DFT results

Crystal; Space group; System; Theory; Hydrogen adsorption energy calculated with the HSE06 hybrid functional [eV]
Mg1 Rh3; Pm3̄m, no. 221; (111)-oriented surface; the study of adsorption in HSE06 (starting from r²SCAN's structures); -0.838